DFT results

At the DFT (r2SCAN) level, Cd1 In2 Mg9 (P-3m1) shows a heat of formation of -0.09 eV per atom.

At the DFT (r2SCAN) level, Ag1 Na1 Se1 (Pnma) shows a Bader volume averaged over Na sites of 9.4 Å^3, a Bader volume averaged over Ag sites of 21.9 Å^3 and a Bader volume averaged over Se sites of 32.6 Å^3.

According to r2SCAN+U+rVV10, CdI2-type VI2 has a shear modulus G of 12.2 GPa, a Young's modulus E of 30.6 GPa, a transverse contraction ratio of 0.25, a theoretical density of 5.18 g/cm³, a bulk modulus under hydrostatic loading of 18.2 GPa and a universal elastic anisotropy (A_U) of 2.5. Measurements on VI2 (P-3m1) find a density of 5 g/cm³ (273 K) and a bulk modulus of 27.4 GPa.

At the DFT-PBEsol level, Cu4Zr2Te5S (Cm) (+4.5% biaxial strain in the (001) plane) shows a V/N of 24.6 A^3/atom.